DFT results

| compound | symmetry | theory | result |
|---|---|---|---|
| vaterite calcium carbonate | #15 | r²SCAN with spin–orbit coupling | valence spin splitting 0.00 meV; valence spin splitting coefficient α 0.00 eV Å; conduction spin splitting 0.00 meV; conduction spin splitting coefficient α 0.00 eV Å |
| La2(C4O4)(SO4)2·4H2O | P21/c | r²SCAN with spin–orbit coupling | valence spin splitting 0.00 meV; valence spin splitting coefficient α 0.00 eV Å; conduction spin splitting 0.00 meV; conduction spin splitting coefficient α 0.00 eV Å |
| Zr2Se3S | Pmn21 | r²SCAN with spin–orbit coupling | valence spin splitting 0.00 meV; valence spin splitting coefficient α 0.10 eV Å; conduction spin splitting 0.00 meV |
| C₁₆H₃₆Ag₂N₄O₅ | #5 | r²SCAN with spin–orbit coupling | valence spin splitting 3 meV; conduction spin splitting 0.00 meV |
| ZrSe₂S | #11 | r²SCAN with spin–orbit coupling | valence spin splitting 0.00 meV; valence spin splitting coefficient α 0.00 eV Å; conduction spin splitting 0.00 meV; conduction spin splitting coefficient α 0.00 eV Å |
| C44H26 | P-1 | r²SCAN with spin–orbit coupling | valence spin splitting 0.00 meV; valence spin splitting coefficient α 0.00 eV Å; conduction spin splitting 0.00 meV; conduction spin splitting coefficient α 0.00 eV Å |
| RhBO₃ | #167 | r²SCAN with spin–orbit coupling | valence spin splitting 0.00 meV; valence spin splitting coefficient α 0.00 eV Å; conduction spin splitting 0.00 meV; conduction spin splitting coefficient α 0.00 eV Å |